First-principles data

We ran r2SCAN meta-GGA on Li$_4$AgCl$_5$ (P3m1) and found that its E$_{form}$ is -1.77 eV per atom. When Pt$_3$SeS$_5$ (R3) is calculated with SCAN+rVV10, the E$_{form}$ is -0.57 eV per atom.